At the r2SCAN+rVV10 level, RbK3Tl4Br8 in R-3m, rhombohedral shows a volume of 36 Å³ per atom. According to r2SCAN shifted to the HSE06 gap, RbCa2IO6 in Pnnm has a refractive index at long wavelengths of 1.76, an electronic permittivity of 3.08, a refractive index at 589 nm of 1.78, a birefringence at long wavelengths of 0.016, a birefringence at 589 nm of 0.016 and a Abbe number of 48. According to r2SCAN meta-GGA, Zn2SiO4 phase III has a rms displacement at 298 K (O, a) of 0.094 Å, a rms displacement at 298 K (O, b) of 0.088 Å and a rms displacement at 298 K (O, c) of 0.091 Å. According to r2SCAN+rVV10 with HSE06 band edges, Te2SO7(010) (Pmn2_1) on a RbSmSe2(10-14) (R-3m) substrate (remark: 4f levels left out) has a valence offset (film less substrate) of -4.28 eV and a conduction offset (film less substrate) of -1.97 eV. At the r2SCAN meta-GGA level, Sr2MgAg4Ge3 in P-4m2 shows a formation energy of -0.3 eV per atom. At the PBEsol+DMFT level, the point defect B_i (q = 0) in AuNiSb in F-43m, cubic (24-atom supercell) shows a largest lasting moment of a d shell in the paramagnet of 0.064 μB and a largest instantaneous moment of a d shell of 0.964 μB. At the DFT (PBEsol) level, PbMoF6 in P312, trigonal shows a volume of 17 Å³ per atom. According to r2SCAN meta-GGA, Y4ZnBi in F-43m, cubic has a formation energy of -0.5 eV per atom.